DFT results

tetragonal AgGaSnSe₄ (I-4, #82) | r2SCAN and r2SCAN+rVV10 | high-frequency dielectric constant ε∞ 7.66 | lattice contribution to the static dielectric constant 2.87 | refractive index n 2.77 | refractive index anisotropy (Δn) 0.019 | sub-bandgap reflectance 0.220 | electronic dipole polarizability 30.8 Å³ per formula unit